Simulation summary

| Crystal | Space group | Theory | Colour CIELAB (L*) | Colour CIELAB (a*) | Colour CIELAB (b*) | Colour CIELAB (C*) |
|---|---|---|---|---|---|---|
| PdAuGa2 | P21/m | r²SCAN | 86 | -2 | 6 | 6 |
| ThNiSi | #109 | r²SCAN | 77 | 0.00 | 3 | 3 |